crystal, space group, method, magnitude of the valence-band spin splitting [meV], linear spin-splitting coefficient for holes [eV Å], SOC-induced conduction-band spin splitting [meV], conduction-band spin-splitting constant α [eV Å]
monoclinic Na₅ReO₆, No. 12, r2SCAN+SOC, 0.00, 0.00, 0.00, 0.00